First-principles data

Mg3Ga (I4/mmm)
functional: PBEsol
unit cell volume: 162.0 Å³
number of atoms in the cell: 8

orthorhombic RePbO₄ (Cmcm, No. 63)
functional: r²SCAN
unit cell volume: 327.4 Å³
number of formula units Z: 4

orthorhombic PtNi₂CuO₅ (Cmmm, No. 65)
functional: r²SCAN+U
cell volume (144 atoms): 1512 Å³

cubic GaZnPdRu (F-43m, No. 216)
functional: r²SCAN
volume of the unit cell: 218.2 Å³
number of atoms in the cell: 16
volume per atom: 13.64 Å³